Formula  Space group  Functional  Remark  Total magnetic moment [μB per formula unit]
orthorhombic MnLi5  Cmmm, orthorhombic  HSEsol  not the ground state; doubtful: it relaxed to a cell whose proportions differ from the given one's by over 8%  4.77